Formula & Space group & System & Functional & Remark & Result & experiment \\
\hline
triclinic C$_{26}$H$_{29}$HgNO$_{3}$ & P1, no. 1 & - & r2SCAN+rVV10 & - & C 2p orbital occupancy per atom 2.8; band center ε_2p − E$_{VBM}$ of occupied C states -5.27 eV; O 2p orbital occupancy per atom 4.2; band center ε_2p − E$_{VBM}$ of occupied O states -4.80 eV & - \\
Fm-3m VN(100) on P63/mmc WSe2(0001) & - & - & r2SCAN+rVV10 & this method failed a lab check: work of separation & ideal work of separation 0.59 J/m² & - \\
tetragonal InP & I4/m, no. 87 & P = 1 GPa & HSE06 & - & D(E) averaged from about 0.2 eV below to about 0.2 eV above E$_{F}$ 0.391 states/eV per atom & - \\
LuMnSi & Pnma & - & r²SCAN & - & 11 component of the elastic stiffness tensor in Voigt notation 194 GPa; 12 component of the elastic stiffness tensor in Voigt notation 54.3 GPa; 13 component of the elastic stiffness tensor in Voigt notation 41.2 GPa; 22 component of the elastic stiffness tensor in Voigt notation 171 GPa; 23 component of the elastic stiffness tensor in Voigt notation 63.8 GPa; 33 component of the elastic stiffness tensor in Voigt notation 146 GPa & - \\
rhombohedral LiY$_{2}$TaO$_{6}$ & R3, no. 146 & - & r2SCAN shifted to the HSE06 gap & - & photon energy hν at the 1 per micron onset of direct absorption 6.22 eV; theoretical onset energy in excess of the band gap E$_{g}$ 0.05 eV; photon energy hν at the 10 per micron onset of direct absorption 6.31 eV; α at 589 nm (direct transitions only) 0.00 per μm; ideal PCE at 0.5 μm absorber thickness (direct transitions only) 0.0 % & - \\
trigonal ordered MgTe$_{0.8}$Se$_{0.2}$ & P3m1, no. 156 & - & r2SCAN+rVV10 & - & 11 component of the elastic stiffness tensor in Voigt notation 59.1 GPa; 12 component of the elastic stiffness tensor in Voigt notation 33.1 GPa; 13 component of the elastic stiffness tensor in Voigt notation 28.1 GPa; 33 component of the elastic stiffness tensor in Voigt notation 64.5 GPa; 44 component of the elastic stiffness tensor in Voigt notation 11.5 GPa; 14 component of the elastic stiffness tensor in Voigt notation -0.3 GPa & - \\
(111) α-UO$_{2}$(OH)$_{2}$ surface & - & outermost layer H, subsurface O, from the bulk band edges & r2SCAN+rVV10 & - & surface ionization potential 6.97 eV & - \\
Fm-3m Pb(110) on P42/mnm SnO2(110), fit 3 & - & - & r2SCAN+rVV10 & - & shortest nearest-neighbor distance across the interface 2.31 angstrom; interfacial dipole -2.09 eV & - \\
alpha-ThSi2-type LaSi2 & I41/amd & - & MS2 & - & theoretical E$_{gap}$ 0.00 eV & band gap 0 eV (tetragonal, a metal, no gap) \\
tetragonal YAgCr$_{2}$O$_{8}$ & I-4, no. 82 & electrons as charge carriers & HSE06 + SOC & - & peak relaxation-time-normalized power factor at 300 K 7.4 ×10¹⁰ W/(m K² s); peak relaxation-time-normalized power factor at 600 K 16 ×10¹⁰ W/(m K² s); peak relaxation-time-normalized power factor at 900 K 23 ×10¹⁰ W/(m K² s) & - \\
orthorhombic CaFe$_{2}$AsN & Cmcm, no. 63 & - & r²SCAN & - & logarithmic volume derivative of the magnetic moment 0.82; incompressibility K 106 GPa & - \\
monoclinic Cu$_{2}$TaAl & Cm, no. 8 & spin polarization neglected & r²SCAN & - & ΔH$_{f}$ -0.22 eV atom⁻¹ & - \\
rhombohedral Ag$_{6}$Au & R-3m, no. 166 & - & r²SCAN & - & average volume of silver atoms by Bader partitioning 17.0 Å^3; average volume of gold atoms by Bader partitioning 20.1 Å^3 & - \\
tetragonal Ti$_{4}$Mn$_{6}$AlGe & I4mm, no. 107 & - & r²SCAN & - & density 6.05 g/cm3; E$_{coh}$ 4.03 eV atom⁻¹; DOS at E$_{F}$ 0.58 per eV per atom & - \\
monoclinic CsKAuAs & P2$_{1}$/m, no. 11 & P = 2 GPa & r²SCAN & doubtful & ⟨ε$_{∞}$⟩ 6.729; static refractive index n(0) averaged over directions 2.594 & - \\
BaAu2(SO4)4 & C2/m & at 300 K & r²SCAN & - & wavenumber below which modes carry 90% of the heat in a polycrystal with 100 nm grains 402 cm^-1 & - \\
orthorhombic Nb$_{2}$O$_{5}$ & P2$_{1}$2$_{1}$2$_{1}$, no. 19 & at T = 600 K & r²SCAN & - & lattice heat conductivity 1.7 W/(m·K); κ$_{L}$ (isotopically pure) 1.7 W/(m·K); lattice thermal conductivity at a grain size of 100 nm 1.6 W/(m·K); thermal diffusivity α (lattice only) 0.67 mm²/s; C$_{V}$ per unit volume 2.59 MJ/(m³ K); mode-heat-capacity-weighted average anharmonic linewidth as a percentage of frequency 6.1 & - \\
orthorhombic Ag$_{5}$BiSe$_{4}$ & Immm, no. 71 & electrons as charge carriers & r2SCAN + SOC & The undoped crystal's own electrons and holes change the coefficient by 10 μV/K or more up to 10¹⁹ per cm³ at 300 K, up to 10²⁰ at 600 K and up to 10²⁰ at 900 K, and the second set's often at heavier doping and lower temperature too. Those values hang on the gap, and on giving electrons and holes the same relaxation time. r2SCAN usually makes a gap too narrow. HSE06 gives these bands a gap of 0.43 eV & peak relaxation-time-normalized power factor at 300 K with S at least 100 μV K⁻¹ in absolute value 7.8 ×10¹⁰ W/(m K² s); peak relaxation-time-normalized power factor at 600 K with S at least 100 μV K⁻¹ in absolute value 35 ×10¹⁰ W/(m K² s) & - \\
(11-21) hexagonal Pt$_{2}$Si surface & P-62m, no. 189 & - & RPBE & - & E$_{ad}$ of H using RPBE -0.395 eV; CO adsorption energy using the revised PBE functional of Hammer, Hansen and Nørskov -1.37 eV; E$_{ads}$(H) − E$_{ads}$(CO) (RPBE) 0.98 eV & - \\
Si7C & P-43m & (210) surface & r²SCAN & - & γ$_{surf}$ 1.33 J/m² & - \\
monoclinic Rb$_{2}$ZnPH & P2$_{1}$/m, no. 11 & - & r2SCAN+rVV10 & - & hydrogen electric field gradient (V$_{zz}$) 0.55 ×10²¹ V/m²; (V$_{xx}$ − V$_{yy}$)/V$_{zz}$ at the H site 0.13; H NQCC (absolute value) 0.038 MHz; highest H NQR frequency 0.030 MHz & - \\
orthorhombic NbGa & Cmcm, no. 63 & -1.5% isotropic strain within the (010) plane & HSEsol & doubtful: the average over energy may be far from the value at the Fermi level itself, and can even change the other way & D(E) averaged from about 0.2 eV below to about 0.2 eV above E$_{F}$ 0.188 states/eV per atom & - \\
cubic BAs (110) on top of tetragonal LaSF (001) & - & - & r2SCAN+rVV10 & - & ideal work of separation 0.38 J/m²; shortest nearest-neighbor distance across the interface 1.95 angstrom; interfacial dipole 0.65 eV & - \\
Zr2Rh2Ga3 & C2/m & - & r²SCAN & - & K$_{0}$ 153 GPa & - \\